Formula; Space group; Method; Result
orthorhombic CuCa2O3; Immm, #71; WC; "conventional cell volume 148.0 Å³; number of atoms in the cell 12"
monoclinic AgSr6N; C2/m, #12; r2SCAN meta-GGA; cell volume (Z = 2) 643.9 Å³
tetragonal LiNaCl2; P4/mmm, #123; PET-OMat-S (machine-learned potential); unit cell volume (4 atoms) 81.60 Å³
cubic ZnCuMn2; Fm-3m, #225; r2SCAN meta-GGA; unit cell volume (Z = 4) 217.4 Å³